r2SCAN+rVV10 gives ordered HoTe0.2S0.8 (R-3m) a bulk modulus B of 100 GPa.

r²SCAN gives Sr3GeO5 (I4/mcm) a bulk modulus B of 88 GPa.

HSE predicts that MnCo2Zn (Fm-3m) (remark: doubtful) has a bulk modulus B of 75 GPa.

GGA-PBEsol predicts that NaLa3Zn4Sn4 (P-6m2) has a bulk modulus B of 54 GPa.